Computed values

[DFT (PBEsol)] Ca3As2 (P63/mmc): minimum optical phonon frequency ω_min at the Γ point (imaginary modes negative) = 10.75 cm⁻¹, average high-frequency dielectric constant = 6.645, threshold energy for strong absorption (10 per micrometer) = 2.123 eV, optical reflectance for 589 nm light = 31.86 %, 589 nm refractive index = 3.533, extinction coefficient κ (λ = 589 nm) = 0.437
[DFT (PBEsol)] CuAuAgIn2 (P3m1, No. 156): minimum optical phonon frequency ω_min at the Γ point (imaginary modes negative) = 53.18 cm⁻¹